{"formula": "Mn3MoO6 (manganese molybdenum oxide)", "sg": "R3, #146", "case": "start: HSE06", "xc": "spin-polarised G0W0@HSE06 (with r2SCAN+U's spin-orbit coupling added)", "QP band gap E_g (G0W0/HSE06, with SOC) [eV]": 2.16, "CBM spin splitting (G0W0+SOC, HSE06 starting point) [eV]": 0.15, "E(lowest empty d) − E_CBM (G₀W₀/HSE06 + SOC) [eV]": 0.00}